{"compound": "rhombohedral B13P2", "space_group": "R-3m, #166", "method": "LDA", "DOS within ~0.4 eV of E_F [states/eV per atom]": 0.207}
{"compound": "orthorhombic BaCd2Ge2", "space_group": "Fmmm, #69", "method": "BEEF-vdW", "DOS within ~0.4 eV of E_F [states/eV per atom]": 0.350}
{"compound": "hexagonal Ni2Cu3Al3", "space_group": "P-62m, #189", "system": "substitutional Ga on the Al site (Ga_{Al}), substituted fraction x = 1/9", "method": "r²SCAN", "DOS within ~0.4 eV of E_F [states/eV per atom]": 0.292}
{"compound": "NbSe2", "space_group": "P63/mmc", "system": "Pd substituting for Nb (site 2 of 2), 1 in 16", "method": "rVV10", "DOS within ~0.4 eV of E_F [states/eV per atom]": 0.556}
{"compound": "monoclinic MoVPt2Se8", "space_group": "P2, #3", "method": "r2SCAN+rVV10", "remark": "doubtful", "DOS within ~0.4 eV of E_F [states/eV per atom]": 0.305, "spin polarization near E_F [%]": -26.49, "max. atomic spin moment m_s [μB]": 1.532}
{"compound": "BaSr3Pd4Ag2", "space_group": "C2", "method": "AM05", "DOS within ~0.4 eV of E_F [states/eV per atom]": 0.382, "excess enthalpy over a mechanical mixture of Immm Sr2Pd2Ag and Immm Ba2Pd2Ag [meV atom⁻¹]": 3.550}
{"compound": "HfPtAl", "space_group": "P31m", "method": "TPSS", "DOS within ~0.4 eV of E_F [states/eV per atom]": 0.428}
{"compound": "Ti2GaN", "space_group": "P63/mmc", "system": "Mn substituting for Ti, 1 in 16", "method": "r2SCAN+rVV10", "DOS within ~0.4 eV of E_F [states/eV per atom]": 0.404, "spin polarization near E_F [%]": -1.24, "net magnetic moment of the simulation cell (spin only) [μB]": 3.8, "max. atomic spin moment m_s [μB]": 3.503}
{"compound": "tetragonal Rh6CoCuGa8", "space_group": "I4/mmm, #139", "method": "N12", "DOS within ~0.4 eV of E_F [states/eV per atom]": 0.440, "spin polarization near E_F [%]": -0.79, "max. atomic spin moment m_s [μB]": 0.351}
{"compound": "orthorhombic Y4GeBiSe2", "space_group": "Imma, #74", "system": "under 0.5 GPa", "method": "r2SCAN-L", "DOS within ~0.4 eV of E_F [states/eV per atom]": 0.285}
{"compound": "NbTi3Se6Te2", "space_group": "P3m1", "method": "r2SCAN+D3(BJ)", "DOS within ~0.4 eV of E_F [states/eV per atom]": 0.508}
{"compound": "orthorhombic Ag4Ni", "space_group": "Fmmm, #69", "method": "GGA-PBEsol", "DOS within ~0.4 eV of E_F [states/eV per atom]": 0.704, "highest Γ-point phonon frequency of the simulation cell [cm⁻¹]": 222.2}